Simulation summary

BaLaFeO4 (space group I4mm) | HSE06 | conventional cell volume 203.8 Å³ | number of formula units Z 2 | volume per atom 14.56 Å³
cubic CuMnPtSc (space group #216) | HSE06 | conventional cell volume (16 atoms) 260.3 Å³ | volume per atom 16.27 Å³
tetragonal BeGeN2 (space group #115) | r2SCAN+rVV10 | conventional cell volume (4 atoms) 36.60 Å³ | volume per atom 9.150 Å³
hexagonal HfO6Ti5 (space group #174) | r2SCAN+U | conventional cell volume 130.8 Å³ | number of formula units Z 1
hexagonal tantalum disilicide | vdW-DF2 | conventional cell volume (9 atoms) 139.9 Å³
tetragonal Al2CuTa (space group #119) | EAM (force field) (remark: doubtful: it relaxed to a cell whose proportions differ from the given one's by over 8%) | conventional cell volume (Z = 2) 122.8 Å³
orthorhombic CoFeNi14 (space group #38) | MACE-MPA-0 (machine-learned potential) | conventional cell volume (32 atoms) 350.7 Å³
orthorhombic CsPbSb (space group #44) | r2SCAN | conventional cell volume (Z = 4) 519.1 Å³
orthorhombic AuInTe2 (space group #33) | r2SCAN+rVV10 | conventional cell volume (Z = 4) 523.5 Å³
Li2CdSiO4 (space group Pmm2) | PBEsol | conventional cell volume 74.44 Å³ | number of formula units Z 1
hexagonal F3RbXe (space group #194) | r2SCAN | conventional cell volume (10 atoms) 259.0 Å³
CaVB4 (space group P6/mmm) | optB88-vdW | conventional cell volume (Z = 1) 58.20 Å³
Sr4IrAu (space group P4/mmm) | LDA | conventional cell volume 187.1 Å³ | number of atoms in the cell 6 | volume per atom 31.19 Å³
tetragonal AlHYbZn (space group #129) | PBE | conventional cell volume (8 atoms) 125.0 Å³ | volume per atom 15.62 Å³
monoclinic AsPRh (space group #14) | PET-OMAD-S (machine-learned potential) | conventional cell volume 192.4 Å³ | number of atoms in the cell 12 | volume per atom 16.03 Å³
α-beryllium chloride | PBE+D3 | conventional cell volume 266.5 Å³ | number of atoms in the cell 12
ZnIn2SnN4 (space group P-42m) | r2SCAN | conventional cell volume 116.2 Å³ | number of atoms in the cell 8 | volume per atom 14.52 Å³
monoclinic CaGe2O5 | PBEsol | conventional cell volume (Z = 4) 366.0 Å³
tetragonal AgCdY2 (space group #123) | MACE-MPA-0 (machine-learned potential) | conventional cell volume 101.4 Å³ | number of atoms in the cell 4 | volume per atom 25.36 Å³
HfTa3O8 (space group Pmmm) | r2SCAN | conventional cell volume (Z = 1) 143.7 Å³
tetragonal Mg4Ni3Pd3Ta2 (space group #123) | HSE06 | conventional cell volume 178.1 Å³ | number of atoms in the cell 12
Ti2MnSe3S3 (space group Cm) | r2SCAN+rVV10 | conventional cell volume (Z = 2) 367.0 Å³
cubic MgTe (magnesium telluride) (space group #216) | WC | conventional cell volume 268.1 Å³ | number of formula units Z 4
SiC (space group P42/mnm) | PET-OMAD-S+D3(BJ) (machine-learned potential) | conventional cell volume 84.81 Å³ | number of atoms in the cell 8